First-principles data

Task: estimate the r2SCAN with HSE06 band edges result for a substitutional Pr impurity at the Nb site in tetragonal AsNbO5 (P4/n).
Answer: unpaired electrons outside 4f shells (charge +1) 1, unpaired electrons outside 4f shells (charge 0) 0.00, unpaired electrons outside 4f shells (charge -1) 1 and unpaired electrons outside 4f shells (charge -2) 0.00